Calculated properties

1. Ir(001)–corundum-structured Ga2O3(0001) interface: r2SCAN+rVV10 (remark: this method failed a lab check: a work of adhesion's change between two substrates) work of separation 1.45 J/m², work of adhesion (at most twice the metal's surface energy) 1.45 J/m², contact angle 126 degrees
2. Ca2RhPt2 in Immm: r²SCAN plasma frequency 3.78 eV, rms Fermi velocity 5.92 ×10⁵ m/s, resistivity times mean free path 22.9 ×10⁻¹⁶ Ω m², lowest plasma frequency 1.62 eV, highest plasma frequency 4.49 eV, resistivity times mean free path along best axis 15.6 ×10⁻¹⁶ Ω m²
3. Ag2Zn3SiAs4 in P1: r2SCAN+rVV10 formation energy -0.12 eV per atom
4. La2AmO5 in C2/c: r²SCAN mean electron effective mass 12.00 electron masses